rhombohedral In$_2$(CN$_2$)$_3$ in R$\bar{3}$c, No. 167, $\mathrm{P_{N}}$ / r2SCAN with HSE06 band edges (remark: further charges may be stable) / number of unpaired electrons in the +4 charge state: 0.00 / number of unpaired electrons in the +1 charge state: 1 / number of unpaired electrons in the 0 charge state: 0.00